Simulation summary

CuGaU (#194) by r2SCAN -> ε′(633 nm) 4.7, dielectric loss factor ε″ at 633 nm wavelength 25